r²SCAN gives Ir4Ni in C2/m a calculated band gap of 0.00 eV. r²SCAN gives CaRuIrAs2 in I-4m2 a volume per atom of 18.8 Å^3/atom. r²SCAN gives SrMg2Sb2 in P-3m1, No. 164 a density of 4.15 g/cm^3, a decomposition energy (negative if stable) of -119 meV/atom and an E_coh per atom of 3.00 eV per atom. Measurements on SrMg2Sb2 (P-3m1) find a density of 4.2 g/cm³ (Al2CaSi2 type, X-ray density). r²SCAN gives ordered In0.4Ga0.6As0.4Sb0.6 in R3m, No. 160 a formation energy from the elements of -0.26 eV per atom. a dielectric-dependent hybrid with spin–orbit coupling gives KNbO3/PbTi0.25Ge0.75O3 on SrTiO3(001) (remark: this method failed a lab check: barrier for electrons) a band offset CBM(PbTi0.25Ge0.75O3) − CBM(KNbO3) of 0.655 eV. r²SCAN with spin–orbit coupling gives holes in the valence band of Y3ScO6 in Ia-3, No. 206 (remark: The holes are so heavy that they may hop rather than move in bands, which the calculation assumes) a Seebeck coefficient at room temperature and a carrier concentration of 1e+18 cm⁻³ of 763 μV K⁻¹, a Seebeck coefficient at room temperature and a carrier concentration of 1e+19 cm⁻³ of 564 μV K⁻¹, a Seebeck coefficient at room temperature and a carrier concentration of 1e+20 cm⁻³ of 366 μV K⁻¹ and a Seebeck coefficient at room temperature and a carrier concentration of 1e+21 cm⁻³ of 169 μV K⁻¹. HSE06 with spin–orbit coupling predicts that holes in the valence band of K2B6H6 in Fm-3m, No. 225 (remark: The holes are so heavy that they may hop rather than move in bands, which the calculation assumes) has a Seebeck coefficient at 600 K and a carrier concentration of 1e+18 cm⁻³ of 860 μV K⁻¹, a Seebeck coefficient at 600 K and a carrier concentration of 1e+19 cm⁻³ of 662 μV K⁻¹, a Seebeck coefficient at 600 K and a carrier concentration of 1e+20 cm⁻³ of 463 μV K⁻¹ and a Seebeck coefficient at 600 K and a carrier concentration of 1e+21 cm⁻³ of 264 μV K⁻¹. r²SCAN+rVV10 gives C24H20Mn3N10O10 in P-1, No. 2 an occupation n_2p per N atom of 3.3, a nitrogen 2p band centre (filled states only, valence band top at zero) of -5.46 eV, an occupation n_1s per H atom of 0.6 and a hydrogen 1s band centre (filled states only, valence band top at zero) of -7.31 eV. r²SCAN+U gives RbFeF3 in Cmmm, No. 65 an E_above_hull of 6 meV/atom and a density of 4.54 g/cm^3. r²SCAN predicts that CsZr3Se6 in C2/m, No. 12 has a formation energy from the elements of -1.66 eV per atom. vdW-DF2 gives vacancy-ordered double perovskite Cs2SnI6 a formation energy from the elements of -0.96 eV per atom. HSE gives the Ba2Y3Si2O8F5(100) surface in Pba2, No. 32 (top layer F, then O, from the bulk band edges) a surface electron affinity χ of 0.85 eV. r²SCAN+rVV10 gives ReSbOF9 in P21/c, No. 14 an E_above_hull of 6 meV/atom, an E_coh per atom of 4.17 eV per atom, a density of 5.17 g/cm^3 and a formation enthalpy with spin-orbit coupling of -2.354 eV per atom. HSE predicts that a hydrogen interstitial (H_i) in BeZnSi2As4 in I-4, No. 82 has a (-1/+1) level relative to the valence band maximum of 0.89 eV and a (-1/+1) level's depth below the conduction band minimum of 0.87 eV. r²SCAN predicts that Cd4Zn3S5Te2 in R3m, No. 160 (4.5 GPa) has an a-axis lattice constant of 4.010 Å, a unit-cell edge length c of 71.18 Å, a density of 5.335 g/cm^3, an average nearest-neighbor distance of 2.433 Å, a shortest Zn–neighbor distance in the first coordination shell of 2.296 Å and a longest Zn bond length in the first coordination shell of 2.574 Å. r²SCAN predicts that NbRhSb in F-43m has a total magnetic moment per atom of 0.33 Bohr magnetons per atom.